monoclinic AsFHfO₄ [No. 12], CB electrons; HSE06+SOC; peak τ-scaled power factor σS²/τ at 300 K: 9.7 ×10¹⁰ W/(m K² s); peak τ-scaled power factor σS²/τ at 600 K: 23 ×10¹⁰ W/(m K² s); peak τ-scaled power factor σS²/τ at 900 K: 32 ×10¹⁰ W/(m K² s)
SrAg2RuF8 [P2/m]; r2SCAN; per-atom electron population of the occupied Ag(4d) states: 9.9; DOS-weighted average of E − E_VBM over occupied Ag 4d states: -1.20 eV; per-atom electron population of the occupied Ru(4d) states: 5.6; DOS-weighted average of E − E_VBM over occupied Ru 4d states: -3.72 eV; per-atom electron population of the occupied F(2p) states: 5.6; DOS-weighted average of E − E_VBM over occupied F 2p states: -4.46 eV
CaLa2MgIr [P4/mmm]; r2SCAN; main component Vzz of the EFG tensor at Mg: -4.09 ×10²¹ V/m²; EFG asymmetry parameter η at the Mg site: 0.00; Mg NQCC (absolute value): 19.7 MHz; highest ν_NQR(Mg): 5.90 MHz
In7PAs5Sb [R3m]; PBEsol (remark: doubtful; metallic, and in good metals electrons carry most of the heat; the lattice part leaves out scattering by electrons, so may be too high); phonon thermal conductivity along the c-axis at 300 K: 8.375 W/(m K)
Ba2LuTaO6 [Fm-3m], Y substituting for Ba, 1 in 8; PBEsol; substitutional energy: 1.42 eV
PdZrTe3 [P21/m]; r²SCAN+rVV10; exfoliation energy without layer relaxation: 34.3 meV/Å²; interlayer d-spacing of the bulk: 6.35 Å; shortest interatomic distance between layers: 3.27 Å
orthorhombic OZn [No. 61]; r2SCAN; formation energy per atom: -1.60 eV/atom; vs expt.: OZn (zincite, P63mc): formation enthalpy -348 kJ/mol, or -1.803 eV/atom (298 K)
orthorhombic NiPrSi₂ [No. 63]; r2SCAN; ε2^inter(3 eV): 14; ε2^inter(5 eV): 9.8
orthorhombic AsS₄Tl₃ [No. 62]; r²SCAN+rVV10 shifted to the HSE06 gap; theoretical absorption onset energy minus bandgap: 0.40 eV; direct optical absorption onset E_onset at 10 μm⁻¹: 2.96 eV; α_dir(589 nm): 0.00 per μm; ideal solar cell efficiency η (thickness L = 0.5 μm, direct absorption): 12.0 %
orthorhombic HfTe [No. 62]; r2SCAN; ε2^inter(0.5 eV): 27; ε2^inter(0.75 eV): 30; ε2^inter(1 eV): 20; ε2^inter(1.25 eV): 16; ε2^inter(1.5 eV): 15; ε2^inter(2 eV): 13
monoclinic Al₂As₃K₃ [No. 11], Ba_K center, lattice site 2e (0.95, 0.25, 0.58), growth environment where the defect forms most readily; r²SCAN+rVV10 with HSE06 band edges (remark: further charges may be stable); formation energy (charge +1, Fermi level at VBM): -0.79 eV; formation energy (charge 0, Fermi level at VBM): 1.17 eV
rhombohedral I₂Sr₂Te [No. 166]; rVV10; formation energy per atom: -1.94 eV/atom
orthorhombic CuS₄SbSn [No. 74], (110) face, terminated by a half layer of Cu, with SnSbS₄ beneath; r2SCAN; average surface formation energy: 0.28 J m⁻²; directionally averaged mean tensile surface stress f: -0.1 N/m
trigonal CrCsO₈Se₂ [No. 147]; r2SCAN; nearest-neighbour Se–O distance: 1.62 Å; nearest-neighbour Cr–O distance: 1.97 Å; nearest-neighbour Cs–O distance: 3.13 Å
Gd2CCl [R-3m], (01-12) surface, ending in Gd over CCl; r2SCAN; γ_surf: 1.15 J m⁻²
orthorhombic K₅OTl₃ [No. 63]; r2SCAN; energy above the convex hull: 0.0 meV per atom; atomisation energy per atom: 2.00 eV/atom; ρ: 4.52 g/cm3; spin-orbit-corrected formation energy per atom: -0.545 eV/atom
cubic RhRuTa₂ [No. 225]; LDA; electronic DOS in a window of about ±0.2 eV centered on the Fermi energy: 1.483 states/eV per atom; Fermi velocity averaged over the Fermi surface: 3.274 10⁵ m/s
rhombohedral Nb₃RuV₈ [No. 160]; r2SCAN; real part of the dielectric constant at a wavelength of 633 nm: -1.2; imaginary permittivity ε″ at 633 nm: 37
tetragonal LaP₄Ru₄Y [No. 123]; r2SCAN; elastic shear modulus: 84.1 GPa; modulus of elasticity in tension: 211 GPa; Poisson's ratio: 0.25; ρ: 7.52 g/cm3; bulk modulus of elasticity: 130 GPa; universal anisotropy: 0.95
HfGeTe4 [Cmc21]; HSE06+SOC; S (undoped, τ ∝ 1/DOS, 300 K): 519 μV K⁻¹; S (undoped, τ ∝ 1/DOS, 600 K): 311 μV K⁻¹; S (undoped, τ ∝ 1/DOS, 900 K): 216 μV K⁻¹
triclinic Ag₂Ga₂Mg₄Zn [No. 2]; r2SCAN; real part of the dielectric constant at a wavelength of 633 nm: -21; imaginary permittivity ε″ at 633 nm: 32
monoclinic Al₄BaSe₇ [No. 7]; r²SCAN+rVV10; electron effective mass at 3° from the normal to the ab plane: 0.39 m_0; electron effective mass me* at 3° from a: 0.43 m_0; electron effective mass along the b axis: 0.59 m_0
4H-SiC [P63mc], V on Si's site, site 2a at 0 0 0; r²SCAN with HSE06 band edges; no. of unpaired e⁻ (charge +1): 0.00; no. of unpaired e⁻ (charge 0): 1; no. of unpaired e⁻ (charge -1): 2
TiVN [P4/nmm]; r2SCAN; elastic shear modulus: 140 GPa; modulus of elasticity in tension: 351 GPa
Ti3WN4 [Pm-3m]; r2SCAN; ρ: 8.28 g/cm3; atomisation energy per atom: 6.59 eV/atom; DOS at EF: 0.49 per eV per atom
trigonal As₂CaZn₂ [No. 164]; r2SCAN; elastic shear modulus: 41 GPa; modulus of elasticity in tension: 102 GPa
orthorhombic BCrMgO₄ [No. 62]; r²SCAN+U; maximum sphere-projected spin moment: 2.41 μB; mean spin-splitting energy over the uppermost 1 eV of the occupied bands: 0.010 eV; mean spin splitting ⟨ΔEs⟩ of the empty bands (lowest 1 eV): 0.012 eV; energy difference E_non-AM − EAM between the most stable non-altermagnetic and altermagnetic orders: -0.7 meV per magnetic atom
half-Heusler ZrIrAs [F-43m]; r2SCAN; CBM effective mass: 0.13 m_0
alpha-GeS, [010]–[100] shear strain: +1.5%; r²SCAN+rVV10; frequency of the lowest Γ-point optical mode (negative values denote imaginary frequencies): 43.82 cm^-1
Y7ZrW4N16 [R-3m], (11-23) surface; r2SCAN; γ_surf: 1.34 J m⁻²
monoclinic FeMnTe₄ [No. 10]; r²SCAN+SOC; MAE density: 3.88 MJ/m³; magnetocrystalline energy: 1.8 meV per magnetic atom; μ₀H_K: 23 T; hardness parameter κ: 5.27; upper limit of the energy product: 35 kJ/m³; spin-only saturation magnetization μ₀M_s: 0.42 T
Nb2Cr2C3 [C2/m]; PBEsol+DMFT at 600 K with a fixed double counting, paramagnetic; DMFT gap in the paramagnetic phase: 0.0 eV; DMFT mass renormalization: 1.30; Sommerfeld constant per formula unit calculated within DMFT: 12.7 mJ/(mol K²); maximum root-mean-square z component of the instantaneous local moment in DMFT: 1.94 μB; DMFT long-time local moment along one axis in the paramagnetic state, maximum over sites: 0.30 μB